MgPt4Ni4 (space group I4/mmm, #139) by vdW-DF2 (remark: another spin order may be lower) => net magnetic moment 2.55 μB per formula unit
Th3IrTe2 (space group P4/mmm) by DFT-r2SCAN (remark: the magnetic order is undecided) => net magnetic moment 1.17 μB per formula unit
TmCuP2Se6 (space group P31c, #159) by DFT-PBE (remark: 4f moments left out) => net magnetic moment 0.00 μB per formula unit
L12 FePt3 (space group Pm-3m) by DFT-r2SCAN => net magnetic moment 0.00 μB per formula unit
CoPt4Zn (space group P4/mmm, #123) by PBEsol+SOC => net magnetic moment 2.53 μB per formula unit
BiMgRh2O6 (space group R3, #146) by DFT-r2SCAN => net magnetic moment 0.59 μB per formula unit
La3MnN5 (space group I4/mcm) by DFT-r2SCAN => net magnetic moment 1.00 μB per formula unit
CoRu3 (space group R-3m, #166) by DFT-r2SCAN (remark: the magnetic order is undecided) => net magnetic moment 1.86 μB per formula unit
BaCoO2 (space group P3121, #152) by r2SCAN+U => net magnetic moment 0.00 μB per formula unit
Cs2Ag2F11 (space group Cm, #8) by DFT-r2SCAN (remark: the magnetic order is undecided) => net magnetic moment 1.00 μB per formula unit
Fe5Ni3 (space group I4/mmm) by SCAN+rVV10 (remark: another spin order may be lower) => net magnetic moment 16.84 μB per formula unit
CdMnS2 (space group Cm, #8) by WC (remark: another spin order may be lower) => net magnetic moment 5.0 μB per formula unit
Cs3Tl3VBr8 (space group R-3m, #166) by r2SCAN+U+rVV10 => net magnetic moment 0.00 μB per formula unit
La2NiN3 (space group Immm, #71) by DFT-r2SCAN => net magnetic moment 1.0 μB per formula unit
titanium nitride (space group P-6m2, #187) by MS2 (remark: another spin order may be lower) => net magnetic moment 0.61 μB per formula unit
BaSrScZr2N5 (space group Imm2, #44) by DFT-r2SCAN => net magnetic moment 0.00 μB per formula unit